Simulation summary

B3LYP predicts that MgZrRhAl [F-43m] has a conventional cell volume (16 atoms) of 270.7 Å³.

PBE predicts that InAl3N4 [P3m1] has a conventional cell volume of 95.65 Å³ and a number of formula units Z of 1.

r2SCAN gives KLiPa2S5 [I4/mcm] a conventional cell volume (36 atoms) of 813.6 Å³.

PBEsol gives ilmenite-type CaPbO3 [R-3] a conventional cell volume (hexagonal axes, Z = 6) of 431.1 Å³.

PBEsol gives Cu2HfSe3 [C2/m] a conventional cell volume (24 atoms) of 481.5 Å³.

r2SCAN+U predicts that Li2Ni23O24 [R-3m] has a conventional cell volume (hexagonal axes) of 1330 Å³, a number of atoms in the cell of 147 and a volume per atom of 9.050 Å³.

MACE-MPA-0 (machine-learned potential) predicts that AlCu [R-3m] has a conventional cell volume (hexagonal axes, Z = 6) of 166.9 Å³.

PBEsol predicts that MgLu2HfO6 [R3] has a conventional cell volume (hexagonal axes) of 368.8 Å³, a number of formula units Z of 3 and a volume per atom of 12.29 Å³.

PBEsol gives Rh2CuSn [I4/mmm] a conventional cell volume of 115.0 Å³, a number of atoms in the cell of 8 and a volume per atom of 14.38 Å³.

r2SCAN gives LiNbS3 [R3c] a conventional cell volume (hexagonal axes, Z = 6) of 585.8 Å³ and a volume per atom of 19.53 Å³.

vdW-DF-C09 gives V2ReS6 [Cm] a conventional cell volume (Z = 2) of 291.6 Å³ and a volume per atom of 16.20 Å³.

r2SCAN gives Ni3Ti-type TiPd3 a conventional cell volume of 236.2 Å³ and a number of formula units Z of 4.

PBEsol predicts that ordered CdS0.5Se0.5 [P-4m2] has a conventional cell volume of 105.9 Å³, a number of atoms in the cell of 4 and a volume per atom of 26.47 Å³.

r2SCAN predicts that TiGaAl2Sb4 [P-4m2] has a conventional cell volume (8 atoms) of 240.4 Å³.

r2SCAN+rVV10 gives BaAg4Te3 [Cmcm] a conventional cell volume of 912.3 Å³, a number of atoms in the cell of 32 and a volume per atom of 28.51 Å³.

r2SCAN+D3(BJ) gives BaSr2Te3 [P-3m1] a conventional cell volume (6 atoms) of 233.9 Å³.

optB88-vdW predicts that WNbSe2Te2 [P3m1] has a conventional cell volume (6 atoms) of 150.5 Å³.

PBE gives Os2TaGa [Fm-3m] a conventional cell volume of 243.2 Å³ and a number of atoms in the cell of 16.

HSE06 predicts that PdInSn [F-43m] has a conventional cell volume (Z = 4) of 265.6 Å³.

PET-MAD-S 1.6 (machine-learned potential) gives La3Pd4Ga4 [Immm] (remark: doubtful: it relaxed to a cell whose proportions differ from the given one's by over 8%) a conventional cell volume (22 atoms) of 475.5 Å³.

r2SCAN predicts that SrSiO3 [R-3c] has a conventional cell volume (hexagonal axes, 90 atoms) of 1328 Å³ and a volume per atom of 14.76 Å³.

PBEsol predicts that FeSi-type PdGa has a conventional cell volume (8 atoms) of 116.1 Å³ and a volume per atom of 14.52 Å³.

r2SCAN predicts that Sr2Nb2O5 [Cmcm] has a conventional cell volume of 2030 Å³ and a number of formula units Z of 16.

r2SCAN gives Ba3IrO5 [Pnma] a conventional cell volume of 641.5 Å³ and a number of atoms in the cell of 36.